First-principles data

In2Al3P4Sb (Imm2), on the lattice of In2Al3As4Sb; hybrid DFT (HSE06); calculated direct gap Eg,dir: 1.376 eV